First-principles data

Task: estimate the r2SCAN+rVV10 result for AuBaZn3 (space group I4mm).
Answer: volume of the unit cell (Z = 2) 217.2 Å³

Task: estimate the vdW-DF-C09 result for cubic SrHfO3 (space group Pm-3m).
Answer: cell volume V (5 atoms) 69.20 Å³

Q: What does r2SCAN give for KNi2Si (space group Pmmn)?
A: The volume of the unit cell (8 atoms) is 160.0 Å³.

Q: What does r2SCAN give for ScCoIrGa4 (space group P4/mmm)?
A: The unit-cell volume (Z = 1) is 105.3 Å³ and the volume per atom is 15.04 Å³.

Task: estimate the r2SCAN+rVV10 result for Bi3Se4 (space group R-3m).
Answer: volume of the conventional unit cell (hexagonal axes) 610.7 Å³ and number of atoms in the cell 21

Q: What does rigid-ion Morse (force field) give for SnGeO4 (space group F-43m)?
A: The cell volume is 592.2 Å³ and the number of formula units Z is 4.

Task: estimate the r2SCAN+rVV10 result for C4H4BrN2O3Rb (space group P21/c).
Answer: cell volume V (60 atoms) 769.8 Å³

Task: estimate the PET-OMat-S (machine-learned potential) result for CoAu2Ag (space group C2/m).
Answer: unit-cell volume 131.5 Å³ and number of atoms in the cell 8